Calculated properties

Crystal; Space group; Theory; Remark; Result
ZnSi3P2; I-4m2; DFT-r2SCAN; -; unit-cell volume (12 atoms) 232.7 Å³
K3Cu3Se2S; Cmcm; r2SCAN+rVV10; -; "unit cell volume (36 atoms) 818.6 Å³; volume per atom 22.74 Å³"
Na2TaNbO6; P4/mmm; DFT-PBEsol; -; "unit cell volume 122.2 Å³; number of formula units Z 1"
Mg2Sc2Se5; C2/m; r2SCAN+rVV10; -; "volume of the unit cell 406.4 Å³; number of atoms in the cell 18"
Hf2Sn; Pnma; DFT-r2SCAN; -; conventional cell volume (12 atoms) 258.0 Å³
Ge2Nb4GaSiSb4; I-42m; PET-OMat-S (machine-learned potential); -; "unit cell volume 461.9 Å³; number of formula units Z 2"
GaBrI2; Cm; rVV10; -; conventional cell volume (Z = 2) 297.9 Å³
Zr2RuPtNi2Si4; C222; DFT-PBE; -; "cell volume (20 atoms) 297.4 Å³; volume per atom 14.87 Å³"
AuBr; P42/ncm; PET-OMat-S+D3(BJ) (machine-learned potential); -; "unit cell volume (Z = 4) 217.5 Å³; volume per atom 27.18 Å³"
Ir3PdCu2; P4mm; BEEF-vdW; -; "cell volume (6 atoms) 84.43 Å³; volume per atom 14.07 Å³"
ScAl(BO3)2; R-3; DFT-r2SCAN; -; "conventional cell volume (hexagonal axes, 30 atoms) 267.6 Å³; volume per atom 8.920 Å³"
LiCa2Pt2; Immm; DFT-r2SCAN; -; cell volume V (10 atoms) 207.5 Å³
Fr2Rb2CuAg3Te4; Cm; PET-MAD-S 1.6 (machine-learned potential); -; "unit cell volume 865.7 Å³; number of formula units Z 2; volume per atom 36.07 Å³"
HfGe3Zr4N2; Fmmm; MACE-MPA-0 (machine-learned potential); doubtful: it relaxed to a cell whose proportions differ from the given one's by over 8%; "conventional cell volume 714.0 Å³; number of atoms in the cell 40; volume per atom 17.85 Å³"
InGa4PSb4; I-4; optB86b-vdW; -; "unit cell volume 565.6 Å³; number of formula units Z 2"
orthorhombic NiGe; -; PET-MAD-S 1.6 (machine-learned potential); -; cell volume V (Z = 4) 106.4 Å³
Sc3VIr12; Im-3m; DFT-PBEsol; -; "conventional cell volume 464.0 Å³; number of formula units Z 2; volume per atom 14.50 Å³"
AsOF; R-3m; DFT-r2SCAN; -; volume of the conventional unit cell (hexagonal axes, 18 atoms) 231.2 Å³
CaY2Pt2Au; I4mm; r2SCAN+D3(BJ)-ATM; -; "cell volume V 518.7 Å³; number of formula units Z 4"
SnO2; R32; rigid-ion Morse (force field); -; cell volume V (hexagonal axes, 27 atoms) 783.9 Å³
Rb2SnClI5; I4mm; DFT-r2SCAN; -; "unit cell volume 767.1 Å³; number of atoms in the cell 18"
OsIn3; P42/mnm; DFT-HSE06; -; "unit cell volume 361.5 Å³; number of formula units Z 4"
CoPd2Ni; R3m; EAM (force field); -; "cell volume (hexagonal axes) 158.1 Å³; number of atoms in the cell 12"
K3GdI6; C2; r2SCAN+rVV10; -; "cell volume 927.2 Å³; number of atoms in the cell 20; volume per atom 46.36 Å³"